First-principles data

According to r2SCAN, HfMnRuAl intermetallic in F-43m has an on-site magnetic moment m_Hf of -0.16 μ_B, an on-site magnetic moment m_Mn of 3.74 μ_B, an on-site magnetic moment m_Ru of 0.39 μ_B and an on-site magnetic moment m_Al of -0.06 μ_B.
According to HSE06, the sodium indium sulfide NaInS2 in R-3m has a theoretical min. direct gap of 3.05 eV, a theoretical band-gap energy (incl. SOC) of 2.83 eV, a ρ_calc of 4.00 g/cm³ and an energy relative to competing phases of -58 meV atom⁻¹. In the lab, NaInS2 (R-3m) shows a band gap of 2.3 eV.
According to r2SCAN, NiPdAu2 intermetallic in P4/mmm has a principal component of the electric field gradient at the nickel site of -7.54 ×10²¹ V/m², an electric field gradient asymmetry η at the nickel nucleus of 0.07, a Ni quadrupolar coupling constant C_Q (absolute value) of 29.5 MHz, a highest pure quadrupole resonance frequency of nickel of 14.8 MHz and a principal component of the electric field gradient at the palladium site of -0.35 ×10²¹ V/m².
At the HSE06 level, a Dy vacancy (VDy) in Dy2OS2 in Pnma (4c lattice site at (0.16, 0.25, 0.76) in reduced coordinates) (remark: 4f levels left out) shows an ε(3+/+) − E_v of 0.52 eV, an E_c − ε(3+/+) of 2.61 eV, an ε(+/3−) − E_v of 1.24 eV and an E_c − ε(+/3−) of 1.89 eV.
At the N12 level, ordered In0.75Ga0.25As0.5Sb0.5 in Amm2 shows a formation energy per atom of -0.1 eV per atom.
At the r2SCAN with HSE06 band edges level, a film of Hf on InAs(110) (remark: this method failed a lab check: a barrier's change between two contacts on one III–V crystal; this method failed a lab check: a barrier's change between two nitrides or other such compounds on Si or Ge) shows an n-type Schottky barrier height of -0.42 eV and a p-type Schottky barrier height of 0.67 eV.
At the r2SCAN with HSE06 band edges level, Si substituting for N (SiN) in C3In2N6 in R-3c (remark: further charges may be stable) shows a zero-phonon line energy E_ZPL for capture of a hole by the defect with charge -1 of 2.06 eV, a reorganization energy for hole capture by the q = -1 defect of 0.72 eV, an average phonon energy for hole capture in charge state -1 of 67 meV, a S (Huang–Rhys, lower bound) for h⁺ capture at q = -1 of 10.7, a classical NMP hole-capture barrier (initial charge state -1) of 0.63 eV and a luminescence peak if a centre of charge -1 captures a hole radiatively of 1.34 eV.
At the HSE06+SOC level, electrons in Ca3TeS2 in P-3m1 shows a Seebeck coefficient (1e+18 cm⁻³ doping, 600 K) of -581 uV/K, a Seebeck coefficient (1e+19 cm⁻³ doping, 600 K) of -384 uV/K, a Seebeck coefficient (1e+20 cm⁻³ doping, 600 K) of -195 uV/K and a Seebeck coefficient (1e+21 cm⁻³ doping, 600 K) of -60 uV/K.